Computed values

Formula & Symmetry & Functional & Remark & Result \\
\hline
Ga3 O6 Ti1 & C2 & r2SCAN+U & - & total spin moment per formula unit 0.00 μB \\
Au1 P1 Si1 & R3m & r2SCAN & - & magnetic moment 0.00 μB/formula unit \\
Al16 Fe3 Y4 & Pm & r2SCAN & - & total magnetic moment 0.00 μB per formula unit \\
Cr2 Pd1 Te6 & P3̄1m & r2SCAN & other calculations of this phase find no net moment & total magnetic moment 5.24 μB per formula unit \\
Ba1 Hf1 O9 Si3 & P6̄c2 & r2SCAN & - & total spin moment per formula unit 0.00 μB \\
Cr1 P1 V1 & P6̄2m & PBEsol & - & total magnetic moment per formula unit 0.00 μB \\
MnN & I4/mmm & PBEsol+SOC & - & total spin moment 0.00 μB per formula unit \\
Cd4 I5 Sb1 & Cm & r2SCAN & - & total spin moment 0.00 μB per formula unit \\
Nb4 O7 Ta6 & P4/mmm & PBEsol & - & net moment per formula unit 0.00 μB \\
Cu1 Mn1 Ni1 O4 & Imma & r2SCAN+U & the magnetic order is undecided & magnetic moment 0.00 μB/formula unit \\
ZnZrNb2O8 & C2/c & r2SCAN & - & magnetic moment 0.00 μB/formula unit \\
Mg1 Sb1 Zr1 & I4/mmm & r2SCAN & - & magnetic moment 0.00 μB/formula unit \\
CrB4 & Pnnm & r2SCAN & - & total magnetic moment per formula unit 0.00 μB \\
Ni1 O4 Si1 Zn1 & Pnma & PBE+U & - & net moment m per formula unit 0.00 μ_B \\
Cs3 Ni2 O4 Rb1 & Amm2 & BEEF-vdW & another spin order may be lower & total spin moment 4.0 μB per formula unit \\
lead zinc tungstate & R3 & r2SCAN+rVV10 & - & magnetic moment 0.00 μB per formula unit \\
In1 N1 Ti1 Y2 & P4/mmm & rev-vdW-DF2 & - & total spin moment per formula unit 1.12 μB \\
orthorhombic copper germanate & - & SOGGA & other calculations of this phase find no net moment & magnetic moment 0.96 μB per formula unit \\
Co1 Gd1 In5 & P4/mmm & r2SCAN & - & total magnetic moment 0.00 μB per formula unit \\
CaCrRh2 & P4/mmm & r2SCAN & another spin order may be lower & magnetic moment 2.71 μB per formula unit \\
Ag1 Br6 Mn1 Sn1 Tl1 & R3 & optPBE-vdW & another spin order may be lower & total spin moment 5.0 μB per formula unit \\
Ge1 La1 Rb1 S3 Se1 & P2₁ & r2SCAN+rVV10 & - & magnetic moment 0.00 μB per formula unit \\
Ni1 Rh3 Zn4 & P4/mmm & r2SCAN & - & magnetic moment per formula unit 0.00 μB \\
RbInO2 & R-3m & r2SCAN+rVV10 & - & magnetic moment per formula unit 0.00 μB \\